{"formula": "Sr2RhGa", "sg": "R3m", "xc": "r²SCAN+rVV10", "average volume per atom [Å3/atom]": 32.4}